Simulation summary

Al substituting for Ge in V6IrGe [Pm-3] (1 in 4) was studied in HSE, where its mean density of states in a window of roughly ±0.4 eV centred on E_F equals 0.648 states/eV per atom. Ti₂TaZnC [P4/mmm, No. 123] was studied in r²SCAN (remark: metallic, and in good metals electrons carry most of the heat), where its bulk/shear modulus ratio equals 1.83, its longitudinal wave speed c_L equals 6.21 km/s, its transverse elastic wave velocity v_t equals 3.49 km/s, its average speed of sound equals 3.88 km/s, its T_D equals 473 K and its lower limit of lattice thermal conductivity equals 1.2 W m-1 K-1. beta-lithium iron phosphate was studied in HSE (remark: doubtful), where its calculated largest energy gap near the Fermi level equals 3.279 eV. RbAgO [I4/mmm, No. 139] was studied in DD-r²SCANH with spin-orbit coupling, where its calculated electronic band gap equals 4.0 eV.